Calculated properties

## BaBi6O4(AsO4)4 (P-1)
r²SCAN results
shear elastic modulus: 30.0 GPa
Young's modulus E: 76.0 GPa
Poisson coefficient: 0.27
density: 7.18 g/cm3
bulk modulus: 53.2 GPa
universal anisotropy index A^U: 0.90

## Hg2Cd3S5 (I-4m2)
r²SCAN+rVV10 results
shear elastic modulus: 14.8 GPa
Young's modulus E: 41.2 GPa

## Ba2AgCo3F12 (C2/m)
r²SCAN+U results
shear elastic modulus: 23.2 GPa
Young's modulus E: 60.8 GPa
Poisson coefficient: 0.31
density: 5.15 g/cm3
bulk modulus: 51.9 GPa
universal anisotropy index A^U: 0.97

## AlTiO3F (P42/m)
r²SCAN results
shear elastic modulus: 79 GPa
Young's modulus E: 204 GPa